Simulation summary

ZrAu2 (I4/mmm, tetragonal) was studied in BLYP, where its Zr spin moment equals 0.07 Bohr magnetons.